With DFT-r2SCAN, we obtain for La2Pd3ZnP4 [P-4m2] a CIELAB lightness of 72, an a* value of -2, a CIELAB yellow-blue coordinate b* of -3 and a chroma in the CIE L*a*b* colour space of 3.

Calculations on BaO$_{56}$P$_{4}$W$_{16}$ [C2/m] with r2SCAN+U yield a CIELAB lightness of 36, an a* value of 38, a CIELAB yellow-blue coordinate b* of -1 and a chroma in the CIE L*a*b* colour space of 38.

With DFT-r2SCAN, we obtain for Co$_{2}$PtSe$_{4}$ [Fd$\bar{3}$m] a CIELAB lightness of 77, an a* value of -3, a CIELAB yellow-blue coordinate b* of 4 and a chroma in the CIE L*a*b* colour space of 5.

Calculations on CoCrV$_{6}$ [Pm$\bar{3}$] with DFT-r2SCAN yield a CIELAB lightness of 85, an a* value of 1, a CIELAB yellow-blue coordinate b* of 3 and a chroma in the CIE L*a*b* colour space of 3.

With DFT-r2SCAN, we obtain for CeYS2F2 [P4mm] a CIELAB lightness of 51, an a* value of 0.00, a CIELAB yellow-blue coordinate b* of -4 and a chroma in the CIE L*a*b* colour space of 4.

Calculations on ScHf2Pd9 [P4/mmm] with DFT-r2SCAN yield a CIELAB lightness of 82, an a* value of -1, a CIELAB yellow-blue coordinate b* of -5 and a chroma in the CIE L*a*b* colour space of 5.

Calculations on As$_{3}$Ni$_{4}$SbY$_{2}$ [P$\bar{4}$m2] with DFT-r2SCAN yield a CIELAB lightness of 76, an a* value of -1, a CIELAB yellow-blue coordinate b* of 3 and a chroma in the CIE L*a*b* colour space of 3.

Calculations on AgBiSn$_{2}$ [P4/mmm] with r2SCAN+rVV10 yield a CIELAB lightness of 92, an a* value of -1, a CIELAB yellow-blue coordinate b* of 1 and a chroma in the CIE L*a*b* colour space of 2.